{"formula": "K3MgIn3Br8", "sg": "R-3m", "xc": "r2SCAN+rVV10", "shortest Mg–Br bond length [angstrom]": 2.72, "shortest K–Br bond length [angstrom]": 3.21, "shortest In–Br bond length [angstrom]": 3.27}
{"formula": "ScNa2RbCl6", "sg": "C2", "xc": "r2SCAN+rVV10", "shortest Sc–Cl bond length [angstrom]": 2.50, "shortest Na–Cl bond length [angstrom]": 2.75, "shortest Rb–Cl bond length [angstrom]": 3.28}
{"formula": "In4SrGe2", "sg": "Cmmm", "xc": "r²SCAN", "closest Ge–Ge contact distance [angstrom]": 2.47, "shortest In–Ge bond length [angstrom]": 2.97, "shortest Sr–Ge bond length [angstrom]": 3.43}
{"formula": "InPrBa2Se5", "sg": "Cmc21", "xc": "r2SCAN+rVV10", "shortest In–Se bond length [angstrom]": 2.53, "shortest Pr–Se bond length [angstrom]": 2.86, "shortest Ba–Se bond length [angstrom]": 3.28}
{"formula": "Zn9Cu4Mg11", "sg": "Cmmm", "xc": "r²SCAN", "shortest Mg–Cu bond length [angstrom]": 2.59, "shortest Cu–Zn bond length [angstrom]": 2.65, "shortest Mg–Zn bond length [angstrom]": 2.82}
{"formula": "Mg2NaIO6", "sg": "Pnnm", "xc": "r²SCAN", "shortest I–O bond length [angstrom]": 1.84, "shortest Mg–O bond length [angstrom]": 2.06, "shortest Na–O bond length [angstrom]": 2.06}
{"formula": "C8H5CuN2O2", "sg": "P21/c", "xc": "r2SCAN+rVV10", "shortest N–H bond length [angstrom]": 1.02, "shortest C–H bond length [angstrom]": 1.08, "shortest C–O bond length [angstrom]": 1.25, "shortest C–N bond length [angstrom]": 1.33, "closest C–C contact distance [angstrom]": 1.38, "shortest Cu–N bond length [angstrom]": 1.89}
{"formula": "CrNdOS2", "sg": "C2/m", "xc": "r²SCAN", "shortest Cr–O bond length [angstrom]": 1.96, "shortest Nd–O bond length [angstrom]": 2.33, "shortest Cr–S bond length [angstrom]": 2.43}
{"formula": "YbCaCs2Sb2", "sg": "P-4m2", "xc": "r2SCAN+rVV10", "shortest Ca–Sb bond length [angstrom]": 3.15, "shortest Yb–Sb bond length [angstrom]": 3.15, "shortest Cs–Sb bond length [angstrom]": 3.91}
{"formula": "Al9Ir3La2", "sg": "C2/c", "xc": "r²SCAN", "shortest Ir–Al bond length [angstrom]": 2.60, "shortest La–Al bond length [angstrom]": 3.08}
{"formula": "CaMnP2O7 (calcium manganese pyrophosphate)", "sg": "P21/c", "xc": "r2SCAN+U", "shortest P–O bond length [angstrom]": 1.51, "shortest Mn–O bond length [angstrom]": 2.08, "shortest Ca–O bond length [angstrom]": 2.37}
{"formula": "Ga3CoLa", "sg": "I4mm", "xc": "r²SCAN", "shortest Co–Ga bond length [angstrom]": 2.41, "shortest La–Ga bond length [angstrom]": 3.19}
{"formula": "Ti5B2P", "sg": "I4/mcm", "xc": "r²SCAN", "closest B–B contact distance [angstrom]": 1.86, "shortest Ti–B bond length [angstrom]": 2.34, "shortest Ti–P bond length [angstrom]": 2.57}
{"formula": "PaGaI6", "sg": "C2/m", "xc": "r2SCAN+rVV10", "shortest Pa–I bond length [angstrom]": 2.93, "shortest Ga–I bond length [angstrom]": 3.14}
{"formula": "KBr7", "sg": "Cmcm", "xc": "r2SCAN+rVV10", "closest Br–Br contact distance [angstrom]": 2.30, "shortest K–Br bond length [angstrom]": 3.24}
{"formula": "MgCe3K3Se8", "sg": "R-3m", "xc": "r2SCAN+rVV10", "shortest Mg–Se bond length [angstrom]": 2.82, "shortest Ce–Se bond length [angstrom]": 2.87, "shortest K–Se bond length [angstrom]": 3.26}
{"formula": "84R-silicon carbide", "sg": "R3m", "xc": "r²SCAN", "shortest Si–C bond length [angstrom]": 1.88}
{"formula": "AgPdCa", "sg": "Imma", "xc": "r²SCAN", "closest Ag–Ag contact distance [angstrom]": 2.74, "shortest Pd–Ag bond length [angstrom]": 2.77, "shortest Ca–Pd bond length [angstrom]": 3.23}
{"formula": "Fr2NaMoBr6", "sg": "Fm-3m", "xc": "r2SCAN+U+rVV10", "shortest Mo–Br bond length [angstrom]": 2.62, "shortest Na–Br bond length [angstrom]": 2.88, "shortest Fr–Br bond length [angstrom]": 3.89}
{"formula": "Sr2Ir2Si2B", "sg": "C2/m", "xc": "r²SCAN", "shortest Ir–B bond length [angstrom]": 1.95, "shortest Ir–Si bond length [angstrom]": 2.38, "shortest Sr–B bond length [angstrom]": 2.89}
{"formula": "InMgCa3", "sg": "Cmcm", "xc": "r²SCAN", "shortest Ca–Mg bond length [angstrom]": 3.33, "shortest Ca–In bond length [angstrom]": 3.34}
{"formula": "InPdRhBa6", "sg": "P312", "xc": "r²SCAN", "shortest Ba–Rh bond length [angstrom]": 3.07, "shortest Ba–Pd bond length [angstrom]": 3.18, "shortest Ba–In bond length [angstrom]": 3.59}